formula	symmetry	method	result
tetragonal Tl2BaPtO4	I-4m2, No. 119	DFT (PBEsol)	unit-cell volume (16 atoms) 274.8 Å³
RbLiH2I4	I222	HSE06 hybrid DFT	unit-cell volume 573.9 Å³; number of formula units Z 2; volume per atom 35.87 Å³
TaNb5O9Se3	P31m	PBE+D3(BJ)	unit-cell volume (18 atoms) 254.8 Å³; volume per atom 14.16 Å³
rhombohedral Y4NiRh3BiTe3	R3m, No. 160	r2SCAN+rVV10	unit-cell volume (hexagonal axes) 811.4 Å³; number of formula units Z 3
La3Ni2Ga3	Cmcm	r2SCAN meta-GGA	unit-cell volume 708.5 Å³; number of atoms in the cell 32
orthorhombic CaLaY2Te4	Cmmm, No. 65	TM	unit-cell volume (Z = 2) 483.0 Å³
ScNbSe2Te2	Pmn21	optB88-vdW	unit-cell volume (Z = 2) 336.4 Å³
triclinic MgTaV2O6	P1, No. 1	r2SCAN+U	unit-cell volume 107.7 Å³; number of atoms in the cell 10
orthorhombic SrBaAl2	Amm2, No. 38	DFT (PBEsol)	unit-cell volume 276.4 Å³; number of formula units Z 2
rhombohedral AsSbSeTe2	R3m, No. 160	PET-OMAD-S+D3(BJ) (machine-learned potential)	unit-cell volume (hexagonal axes) 389.9 Å³; number of atoms in the cell 15
tetragonal BaAuIn3	I4mm, No. 107	r2SCAN meta-GGA	unit-cell volume 279.0 Å³; number of formula units Z 2; volume per atom 27.90 Å³
monoclinic Mg2HgZnSe4	Cm, No. 8	DFT (PBEsol)	unit-cell volume 414.0 Å³; number of formula units Z 2
tetragonal CaZrO3	I4/mcm, No. 140	rigid-ion Morse (force field)	unit-cell volume (Z = 4) 267.0 Å³
Rh3InN	Pm-3m	r2SCAN meta-GGA	unit-cell volume 68.30 Å³; number of atoms in the cell 5
trigonal Ga2AlP2Sb	P3m1, No. 156	MACE-MPA-0 (machine-learned potential)	unit-cell volume (6 atoms) 142.0 Å³; volume per atom 23.66 Å³
monoclinic YBrCl4	P21/m, No. 11	r2SCAN+rVV10	unit-cell volume 305.8 Å³; number of formula units Z 2; volume per atom 25.48 Å³